DFT results

rhombohedral intermetallic Sr4Rh9Ga5 (space group R-3m) was studied in r²SCAN, where its nearest-neighbour bond length d(Rh–Ga) equals 2.49 Å, its nearest-neighbour bond length d(Sr–Rh) equals 3.14 Å and its nearest-neighbour bond length d(Sr–Ga) equals 3.28 Å.
orthorhombic titanium iridium germanide (TiIrGe) (space group Pnma) was studied in r²SCAN, where its nearest-neighbour bond length d(Ir–Ge) equals 2.43 Å and its nearest-neighbour bond length d(Ti–Ge) equals 2.70 Å.
monoclinic sodium tetrafluoroferrate(III) (space group P2_1/c) was studied in r²SCAN+U, where its nearest-neighbour bond length d(Fe–F) equals 1.87 Å and its nearest-neighbour bond length d(Na–F) equals 2.22 Å.
Within r²SCAN+U, cubic cesium sodium uranium bromide (Cs2NaUBr6) (space group Fm-3m) is found to have a nearest-neighbour bond length d(Na–Br) of 2.88 Å, a nearest-neighbour bond length d(U–Br) of 2.90 Å and a nearest-neighbour bond length d(Cs–Br) of 4.09 Å.